Calculated properties

Y₅Mo₂O₁₂ (P2₁/m) by r2SCAN+U → volume of the conventional unit cell (38 atoms) 503.5 Å³